At the r²SCAN level, Au1 Hf4 Zn3 (Pmm2) shows a states at the Fermi level per eV per atom of its element (Hf 5d) of 1.09, a states at the Fermi level per eV per atom of its element (Au 5d) of 0.14 and a states at the Fermi level per eV per atom of its element (Zn 3d) of 0.023.